{"formula": "Cs2P4SnZn3", "sg": "#8", "case": "temperature: 300", "xc": "Boltzmann equation in the hybrid HSE06", "mean phonon thermal conductivity at 300 K from Boltzmann transport with the HSE06 hybrid functional [W/(m K)]": 1.66, "lowest principal lattice thermal conductivity (LTC) at 300 K from an HSE06 phonon BTE calculation [W/(m K)]": 0.89, "lattice thermal conductivity anisotropy ratio κ_max/κ_min at 300 K (BTE, HSE06)": 2.73, "average phonon linewidth-to-frequency ratio at 300 K from the Boltzmann transport equation with HSE06 [%]": 2.70, "ratio of coherences' conductivity κ_C to total lattice thermal conductivity at 300 K (Boltzmann equation, HSE06) [%]": 7.00}
{"formula": "hexagonal-diamond germanium", "case": "T/K = 300", "xc": "DFT (r2SCAN)", "cubic-to-harmonic force ratio in percent at classical thermal displacements": 15, "percent 4-phonon contribution to τ⁻¹ of heat-carrying phonons": 8, "100 × κ_C/(κ_P + κ_C)": 0.00}
{"formula": "CdO8PbTl4", "sg": "#160", "xc": "DFT (r2SCAN)", "real permittivity ε′ at 633 nm": 2.5, "ε_2 at 633 nm": 0.82}
{"formula": "F12Mg3MnTl4", "sg": "#229", "xc": "r2SCAN+U", "principal EFG component V_zz at the Tl site [×10²¹ V/m²]": 1.70, "thallium electric field gradient (EFG) asymmetry parameter": 0.00, "principal EFG component V_zz at the Mg site [×10²¹ V/m²]": -0.72, "magnesium electric field gradient (EFG) asymmetry parameter": 0.00, "Mg quadrupolar coupling constant C_Q (absolute value) [MHz]": 3.48, "Mg NQR frequency ν_NQR (highest line) [MHz]": 1.04}
{"formula": "Au2F8Zn (011) surface", "sg": "#14", "case": "terminated by F over F, Au, F and F", "xc": "DFT (r2SCAN)", "filled surface-state level above E_v [eV]": 1.09, "half the trace of the surface stress tensor (tensile positive) [N/m]": 0.2}
{"formula": "Ba5O9Pt2", "sg": "#150", "case": "substitutional nitrogen on the oxygen site, Wyckoff position 3f (0.15, 0, 0.5)", "xc": "r2SCAN with HSE06 band edges", "number of unpaired electrons per defect of charge 0": 1, "number of unpaired electrons per defect of charge -1": 0.00}
{"formula": "KNi2O4", "sg": "#11", "case": "u: 13.0, double counting: following, kelvin: 600", "xc": "PBEsol+DMFT at 600 K with U = 13 eV", "magnetic-ion character at the poorer band edge in DMFT, set to 0 if gapless or if a wide band determines the gap [%]": 0.00}
{"formula": "Sr10Si10O", "sg": "Immm", "xc": "DFT (r2SCAN)", "avg. Im ε_inter for λ from 800 to 2500 nm": 9.0}
{"formula": "CdHg2S2Se", "sg": "#36", "case": "substitutional phosphorus on the sulfur site, substituted fraction x = 1/12", "xc": "r2SCAN-L", "remark": "doubtful: it includes the strain energy of another functional's geometry", "energy of substitution [eV]": 1.7}
{"formula": "O5Pr9Sb5", "sg": "#85", "xc": "r2SCAN+rVV10", "electron occupation of the 5d subshell per praseodymium atom": 1.8, "Pr 5d-band center vs. E_F (occupied states) [eV]": -3.65, "electron occupation of the 5s subshell per antimony atom": 1.5, "Sb 5s-band center vs. E_F (occupied states) [eV]": -9.47, "electron occupation of the 5p subshell per antimony atom": 3.9, "Sb 5p-band center vs. E_F (occupied states) [eV]": -2.55}
{"formula": "Ag5SnZn2", "sg": "#139", "xc": "DFT (r2SCAN)", "formation energy per atom [eV per atom]": 0.1}
{"formula": "I6K2LaRb", "sg": "#146", "xc": "MACE-MPA-0 (machine-learned potential)", "bulk modulus B [GPa]": 9}